First-principles data

We ran r²SCAN on Ti3V3Au2 [R32] and found that its volume of the unit cell (hexagonal axes, 24 atoms) is 374.2 Å³.

When NpAs [Fm-3m] is calculated with HSE, the unit-cell volume (8 atoms) is 198.1 Å³ and the volume per atom is 24.77 Å³.

When Ta₂Te₃Se [Cm] is calculated with r2SCAN+D4, the unit cell volume is 310.2 Å³ and the number of atoms in the cell is 12.

We ran HSE06+D3 on AlSeI [C2/m] and found that its cell volume is 409.1 Å³, its number of formula units Z is 4 and its volume per atom is 34.09 Å³.

When V₃Mo [C2/m] is calculated with SOGGA, the cell volume (Z = 2) is 107.7 Å³.

When AgTaO₃ [Pm3̄m] is calculated with r²SCAN, the conventional cell volume (Z = 1) is 62.23 Å³ and the volume per atom is 12.45 Å³.

When ZnPbF₆ [R3̄] is calculated with optPBE-vdW, the unit cell volume (hexagonal axes) is 340.1 Å³ and the number of atoms in the cell is 24.

We ran r2SCAN+rVV10 on YRu₂Si₂ [I4/mmm] and found that its unit cell volume (Z = 2) is 164.2 Å³.

When TiWAl₆ [C2/m] is calculated with GGA-PBEsol, the volume of the unit cell is 242.0 Å³ and the number of atoms in the cell is 16.

When chalcopyrite AgGaSe2 [I-42d] is calculated with MS2, the conventional cell volume is 394.4 Å³ and the number of atoms in the cell is 16.

We ran HSE on TiFePd₂ [I4/mmm] and found that its cell volume V (8 atoms) is 116.7 Å³.

When GaSi₃P [Cc] is calculated with r²SCAN, the volume of the conventional unit cell (Z = 4) is 402.0 Å³ and the volume per atom is 20.10 Å³.

When La₂₃Se₃₂ [P1] is calculated with r²SCAN, the volume of the conventional unit cell is 1512 Å³ and the number of formula units Z is 1.

When Ti₂NbMo [Imm2] is calculated with r²SCAN, the cell volume V (Z = 2) is 134.6 Å³ and the volume per atom is 16.82 Å³.

We ran r2SCAN+rVV10 on CuSn₃O₄ [P4mm] and found that its unit cell volume (16 atoms) is 259.6 Å³.

We ran r²SCAN on MgAg₃ [I4/mmm] and found that its unit cell volume is 139.6 Å³ and its number of atoms in the cell is 8.

When OsN2 [Pnnm] is calculated with PET-OMat-S (machine-learned potential), the unit cell volume is 55.39 Å³ and the number of formula units Z is 2.

When Pt2ZnIn2Sn [P-4m2] is calculated with r²SCAN, the unit cell volume (6 atoms) is 124.4 Å³ and the volume per atom is 20.74 Å³.

We ran r²SCAN on Pd₈Cu [I4/mmm] and found that its volume of the unit cell is 262.4 Å³ and its number of atoms in the cell is 18.

When ZnInAlO₄ [R3m] is calculated with RPBE, the unit cell volume (hexagonal axes, 21 atoms) is 251.7 Å³.

We ran PET-MAD-S 1.6 (machine-learned potential) on Hf₂TiC₃ [I4/mmm] and found that its volume of the conventional unit cell (Z = 2) is 141.8 Å³.

When Mo₃Ge₂Si₄ [C222] is calculated with GGA-PBEsol, the conventional cell volume (18 atoms) is 247.6 Å³.

We ran r2SCAN+rVV10 on Y8NiTe4Se3 [R-3m] and found that its volume of the unit cell (hexagonal axes) is 1267 Å³ and its number of atoms in the cell is 48.

We ran MACE-MPA-0 (machine-learned potential) on CrMnB₈ [C2/m] and found that its volume of the conventional unit cell (Z = 2) is 148.8 Å³.